Simulation summary

crystal & symmetry & theory & conventional cell volume (12 atoms) [Å³] & volume per atom [Å³] \\
\hline
orthorhombic barium imide & Cmcm & r²SCAN & 218.5 & 18.21 \\